[r2SCAN] Sc4Fe4Ge7 (I4/mmm): unit cell volume (60 atoms) = 942.6 Å³
[PBEsol] hafnium germanate (Pc): unit cell volume (Z = 2) = 124.2 Å³, volume per atom = 10.35 Å³
[r2SCAN] LaAgPb (P-62m): unit cell volume (Z = 3) = 248.6 Å³
[MACE-MPA-0 (machine-learned potential)] Hf₂S₃Te (Ima2): unit cell volume = 609.0 Å³, number of formula units Z = 4
[PBEsol] MgZn₂O₃ (Imm2): unit cell volume = 141.6 Å³, number of formula units Z = 2
[PET-OMat-S (machine-learned potential)] Na4GaBr5 (I4/m): unit cell volume (20 atoms) = 570.9 Å³, volume per atom = 28.55 Å³
[PBEsol] Ba₄SnSiSe₈ (Pm): unit cell volume (14 atoms) = 428.4 Å³
[r2SCAN] Fe₃GaC₂ (P6₃/mmc): unit cell volume = 118.5 Å³, number of formula units Z = 2
[PBE+U] Ca₃NdMn₂O₈ (P4mm): unit cell volume (Z = 1) = 175.7 Å³
[PBEsol] perovskite barium zirconium sulfide: unit cell volume = 488.9 Å³, number of formula units Z = 4
[r2SCAN] ThTlInF₆ (P-6): unit cell volume (9 atoms) = 156.3 Å³
[r2SCAN] chalcopyrite magnesium silicon phosphide (I-42d): unit cell volume (Z = 4) = 332.8 Å³
[r2SCAN] PdCdSb (F-43m): unit cell volume = 262.7 Å³, number of atoms in the cell = 12
[r2SCAN] Sc₂Se (P4/nmm): unit cell volume (Z = 2) = 133.0 Å³, volume per atom = 22.17 Å³
[r2SCAN+rVV10] Ca8Bi5Sb (I-4): unit cell volume = 875.3 Å³, number of formula units Z = 2
[PBEsol] CsUO₃Br (P2₁/m): unit cell volume (12 atoms) = 282.5 Å³, volume per atom = 23.54 Å³
[PET-OMAD-S (machine-learned potential)] Rb₂LiIrI₄Br₂ (C2/m): unit cell volume = 687.5 Å³, number of atoms in the cell = 20
[r2SCAN] CoTcO₃ (C2/c): unit cell volume (40 atoms) = 418.8 Å³
[r2SCAN+U] ZnVO₃ (C2/c): unit cell volume (Z = 8) = 431.6 Å³
[r2SCAN+rVV10] WC-type NbN (P-6m2): unit cell volume = 22.08 Å³, number of atoms in the cell = 2
[r2SCAN] Pt₆GaGe (I-42m): unit cell volume = 241.9 Å³, number of formula units Z = 2
[r2SCAN] Ni₂AlGe (P4/mmm): unit cell volume = 47.64 Å³, number of atoms in the cell = 4, volume per atom = 11.91 Å³
[MACE-MPA-0 (machine-learned potential)] Zr₄Ir₃RhPt₄Zn₄ (P-43m): unit cell volume = 260.6 Å³, number of formula units Z = 1
[r2SCANh] Zn₁₆PbSn₇Si₈P₃₂ (I-4): unit cell volume (128 atoms) = 2652 Å³